Y5GeP4 (I4/m) by DFT-r2SCAN => electrons per atom (filled shells, Y 4d) 2.0, electrons per atom (filled shells, Ge 4s) 1.4, band centre from the Fermi level (filled shells, Ge 4s) -7.56 eV, electrons per atom (filled shells, Ge 4p) 3.1, band centre from the Fermi level (filled shells, Ge 4p) -1.01 eV, electrons per atom (filled shells, P 3p) 4.0
VHSe (P21/m) by r2SCAN+rVV10 => electrons per atom (filled shells, V 3d) 3.9, band centre from the Fermi level (filled shells, V 3d) -2.14 eV, electrons per atom (filled shells, H 1s) 1.2, band centre from the Fermi level (filled shells, H 1s) -5.38 eV, electrons per atom (filled shells, Se 4p) 4.3, band centre from the Fermi level (filled shells, Se 4p) -3.33 eV
K2SnP2O7 (P21/c) by DFT-r2SCAN => electrons per atom (filled shells, K 3p) 6.0, band centre from the valence band top (filled shells, K 3p) -11.63 eV, electrons per atom (filled shells, Sn 5s) 1.6, band centre from the valence band top (filled shells, Sn 5s) -3.25 eV, electrons per atom (filled shells, Sn 5p) 1.1, band centre from the valence band top (filled shells, Sn 5p) -3.02 eV
BaBiO3 (Imma) by DFT-r2SCAN => electrons per atom (filled shells, O 2p) 5.1, band centre from the Fermi level (filled shells, O 2p) -3.18 eV
Sc5Ni9Si7 (P-6) by DFT-r2SCAN => electrons per atom (filled shells, Sc 3d) 2.0, band centre from the Fermi level (filled shells, Sc 3d) -2.38 eV, electrons per atom (filled shells, Ni 3d) 8.9, band centre from the Fermi level (filled shells, Ni 3d) -2.39 eV, electrons per atom (filled shells, Si 3p) 3.2, band centre from the Fermi level (filled shells, Si 3p) -3.56 eV
CrFeNi2 (P4/mmm) by DFT-r2SCAN => electrons per atom (filled shells, Cr 3d) 5.1, band centre from the Fermi level (filled shells, Cr 3d) -2.29 eV, electrons per atom (filled shells, Fe 3d) 6.7, band centre from the Fermi level (filled shells, Fe 3d) -3.06 eV, electrons per atom (filled shells, Ni 3d) 8.8, band centre from the Fermi level (filled shells, Ni 3d) -2.32 eV
Nb12PtAu3 (Pmmm) by DFT-r2SCAN => electrons per atom (filled shells, Nb 4d) 4.3, band centre from the Fermi level (filled shells, Nb 4d) -2.14 eV, electrons per atom (filled shells, Pt 5d) 8.7, band centre from the Fermi level (filled shells, Pt 5d) -4.40 eV, electrons per atom (filled shells, Au 5d) 9.4, band centre from the Fermi level (filled shells, Au 5d) -5.73 eV
K2Tl2SnO6 (C2/m) by DFT-r2SCAN => electrons per atom (filled shells, K 3p) 6.0, band centre from the valence band top (filled shells, K 3p) -12.07 eV, electrons per atom (filled shells, Tl 6s) 0.8, band centre from the valence band top (filled shells, Tl 6s) -4.93 eV, electrons per atom (filled shells, Tl 6p) 0.7, band centre from the valence band top (filled shells, Tl 6p) -2.49 eV
Sc4GeAs2Se (P2/m) by DFT-r2SCAN => electrons per atom (filled shells, As 4s) 1.6, band centre from the Fermi level (filled shells, As 4s) -10.93 eV, electrons per atom (filled shells, As 4p) 4.1, band centre from the Fermi level (filled shells, As 4p) -2.79 eV, electrons per atom (filled shells, Se 4p) 4.8, band centre from the Fermi level (filled shells, Se 4p) -4.34 eV
YNiAuIn (F-43m) by DFT-r2SCAN => electrons per atom (filled shells, In 5s) 1.2, band centre from the Fermi level (filled shells, In 5s) -6.23 eV, electrons per atom (filled shells, In 5p) 2.5, band centre from the Fermi level (filled shells, In 5p) -3.01 eV
La3Ni3Ge2 (Cmcm) by DFT-r2SCAN => electrons per atom (filled shells, La 5d) 2.2, band centre from the Fermi level (filled shells, La 5d) -2.11 eV, electrons per atom (filled shells, La 4f) 0.2, band centre from the Fermi level (filled shells, La 4f) -1.44 eV, electrons per atom (filled shells, Ni 3d) 8.9, band centre from the Fermi level (filled shells, Ni 3d) -1.68 eV
KCuRhBr6 (C2) by r2SCAN+U+rVV10 => electrons per atom (filled shells, K 3p) 6.0, band centre from the valence band top (filled shells, K 3p) -12.71 eV, electrons per atom (filled shells, Cu 3d) 9.5, band centre from the valence band top (filled shells, Cu 3d) -3.59 eV, electrons per atom (filled shells, Rh 4d) 7.8, band centre from the valence band top (filled shells, Rh 4d) -2.05 eV